{"compound": "Er2Cu(SeO4)2(TeO3)2", "space_group": "P-1, no. 2", "method": "r²SCAN+U", "remark": "4f moments left out", "magnetic moment [μB/formula unit]": 0.00}
{"compound": "Cs3Be2Cl8", "space_group": "R-3m, no. 166", "method": "r²SCAN+rVV10", "magnetic moment [μB/formula unit]": 1.00}
{"compound": "Mn3Fe2Ge2Si", "space_group": "Ibam, no. 72", "method": "DFT-r2SCAN", "total magnetization per formula unit [μ_B]": 13.02}
{"compound": "YMg5Pt6Sn3", "space_group": "P31m, no. 157", "method": "DFT-PBE", "total magnetization per formula unit [μ_B]": 0.00}
{"compound": "ScIr2In", "space_group": "P4/mmm, no. 123", "method": "DFT-PBEsol", "total magnetic moment per formula unit [μB]": 0.00}
{"compound": "Sc4CoPt3", "space_group": "Pmm2", "method": "DFT-r2SCAN", "magnetic moment per formula unit [μB]": 0.38}
{"compound": "Ti3Cu4Sn4", "space_group": "Immm, no. 71", "method": "DFT-r2SCAN", "total magnetic moment [μB per formula unit]": 1.82}
{"compound": "DyCuPb", "space_group": "F-43m, no. 216", "method": "BEEF-vdW", "remark": "another spin order may be lower", "magnetic moment [μB/formula unit]": 4.77}
{"compound": "SrCaZn", "space_group": "Pnma, no. 62", "method": "DFT-r2SCAN", "magnetic moment [μB per formula unit]": 0.00}
{"compound": "Pd2NiGa", "space_group": "P4/mmm", "method": "DFT-PBEsol", "remark": "another spin order may be lower", "magnetic moment [μB/formula unit]": 0.56}
{"compound": "HfCrC", "space_group": "P3m1, no. 156", "method": "DFT (LDA)", "total magnetic moment [μB per formula unit]": 0.00}
{"compound": "Hf3Ti2Zn3", "space_group": "Immm, no. 71", "method": "DFT-r2SCAN", "magnetic moment [μB/formula unit]": 1.39}
{"compound": "Ca4V2O9", "space_group": "P21/c, no. 14", "method": "DFT-r2SCAN", "total spin moment [μB/formula unit]": 0.00}
{"compound": "KLiMnCl6", "space_group": "P312", "method": "r²SCAN+rVV10", "remark": "another spin order may be lower", "total spin moment [μB/formula unit]": 3.00}
{"compound": "Pb5I2F8", "space_group": "R3m, no. 160", "method": "r²SCAN+rVV10", "net magnetic moment [μB per formula unit]": 0.00}
{"compound": "HfVS2Se2", "space_group": "C2/m, no. 12", "method": "DFT-r2SCAN", "remark": "another spin order may be lower", "total magnetic moment [μB per formula unit]": 1.05}
{"compound": "Rb2CdZn2Sn2Sb6", "space_group": "I-42m", "method": "DFT-r2SCAN", "magnetic moment per formula unit [μB]": 0.00}
{"compound": "yttrium oxytungstate", "space_group": "P-421m, no. 113", "method": "DFT-PBE", "total spin moment [μB/formula unit]": 0.00}
{"compound": "MgTm", "space_group": "Pm-3m, no. 221", "method": "HISS", "remark": "other calculations of this phase find no net moment", "magnetic moment [μB/formula unit]": 1.47}
{"compound": "LaBiNb2O8", "space_group": "C2", "method": "DFT-PBEsol", "net magnetic moment [μB/formula unit]": 0.00}
{"compound": "OsSbTe", "space_group": "P21/c, no. 14", "method": "DFT-r2SCAN", "magnetic moment [μB/formula unit]": 0.00}
{"compound": "SrCr2F8", "space_group": "C2/m, no. 12", "method": "PBE+U", "total spin moment [μB per formula unit]": 0.00}
{"compound": "RhRuO4", "space_group": "P21/c, no. 14", "method": "DFT-r2SCAN", "total magnetization per formula unit [μ_B]": 0.00}
{"compound": "HfNbMnFe", "space_group": "F-43m, no. 216", "method": "DFT-r2SCAN", "total spin moment per formula unit [μB]": 0.00}
{"compound": "MnV4O10", "space_group": "C2, no. 5", "method": "r²SCANh", "total spin moment [μB per formula unit]": 7.00}
{"compound": "manganese(II) telluride", "space_group": "R-3m, no. 166", "method": "DFT (LDA)", "net magnetic moment [μB/formula unit]": 0.00}
{"compound": "BaFe2Si2O8", "space_group": "P-3, no. 147", "method": "r²SCAN+U", "net moment per formula unit [μB]": 0.00}
{"compound": "Cs3BiTe4", "space_group": "P1, no. 1", "method": "r²SCAN+rVV10", "total magnetization per formula unit [μ_B]": 0.00}
{"compound": "Cs8Mg3Cd9Te4S12", "space_group": "Pc, no. 7", "method": "r²SCAN+rVV10", "net magnetic moment [μB per formula unit]": 0.00}
{"compound": "Fe4Co6AlGa", "space_group": "C2/m, no. 12", "method": "DFT-PBEsol", "remark": "another spin order may be lower", "total spin moment [μB/formula unit]": 19.00}
{"compound": "Na2GaAlSe4", "space_group": "I-42m, no. 121", "method": "HSEsol", "magnetic moment [μB per formula unit]": 0.00}
{"compound": "Cs2VSbO6", "space_group": "Pnma", "method": "DFT-r2SCAN", "magnetic moment per formula unit [μB]": 0.00}